First-principles data

We ran r2SCAN+rVV10 on SrYPd2 in P4/mmm and found that its unit cell volume is 92.44 Å³ and its number of atoms in the cell is 4. We ran DFT (LDA) on scandium disilicide (ScSi2) in No. 63 and found that its unit cell volume (12 atoms) is 189.7 Å³ and its volume per atom is 15.81 Å³.